When LaPd₄Zn (#65) is calculated with r2SCAN, the d_max from Zn to its first coordination shell is 2.644 Å.